According to DFT (r2SCAN), Zr2Cu3Be (P63/mmc) has a unit cell volume of 173.3 Å³, a number of atoms in the cell of 12 and a volume per atom of 14.44 Å³.
At the DFT (LDA) level, tetragonal K2MgSnSe4 (I-4, no. 82) shows a unit cell volume of 467.1 Å³ and a number of formula units Z of 2.